Formula  Symmetry  System  Functional  Remark  Result
C6 Co1 Cs2 N6 Rb1  P2_1/c  -  r2SCAN  -  elastic constant (C11) 20.0 GPa; elastic constant (C12) 15.8 GPa; elastic constant (C13) 10.4 GPa; elastic constant (C22) 28.9 GPa; elastic constant (C23) 10.3 GPa; elastic constant (C33) 23.3 GPa
Fe2 Nb1  Fd-3m  -  r2SCAN  -  reflectance (450 nm) 57 %; reflectance (550 nm) 58 %; reflectance (633 nm) 61 %; reflectance (650 nm) 61 %
Na2 Se4 Th1 U1  P2/m  -  r2SCAN+rVV10  -  net magnetic moment 0.00 μB/atom
Ag2FeCuSb2O8  P-4  -  r2SCAN  without LO-TO splitting  highest zone-center phonon frequency 698 cm-1
indium monoxide  I4/mmm  neutral O vacancy, O-rich  r2SCAN  -  unrelaxed formation energy 4.43 eV; change of net moment 0.0 μB
Br3 C1 Eu2 Li1 N2  Fd-3m  -  r2SCAN and HSE06  -  electronic permittivity 3.69; ionic permittivity 8.51; refractive index 1.92; birefringence 0.000; reflectance below the gap 0.099; electronic polarisability 21.5 Å³ per formula unit
Cd1 Co2 F6  P-31m  (11-20) slab, 10.3 Å film  BLYP  -  surface electron affinity 5.14 eV
Ru5 Ti6 W1  Immm  -  r2SCAN  -  plasma frequency 4.94 eV; rms Fermi velocity 5.41 ×10⁵ m/s; resistivity times mean free path 11.9 ×10⁻¹⁶ Ω m²; lowest plasma frequency 4.79 eV; highest plasma frequency 5.16 eV; resistivity times mean free path along best axis 11.2 ×10⁻¹⁶ Ω m²
Ba3 Mn1 O8 Ti2  P-3m1  -  r2SCAN+U  -  electron mass (in the ab plane) 1.8 m_e; electron mass (along c) 1.5 m_e
TaNi2 on top of ZnO (10-10)  -  -  r2SCAN  -  interface energy 0.89 J/m²
As2 Cu5 O10  P-1  -  r2SCAN+U+rVV10  -  bulk modulus 99 GPa
magnesium aluminate  Cmcm  Mg antisite on the Al site  r2SCAN with HSE06 band edges  further charges may be stable  transition level above valence band (0/-1) 1.47 eV; transition level below conduction band (0/-1) 5.65 eV